Simulation summary

* cesium erbium neptunium sulfide Cs₂Er₂NpS₆ (C2/m): r²SCAN+rVV10 abs(ms) on Np (SOC, no 4f moments) 2.80 Bohr magnetons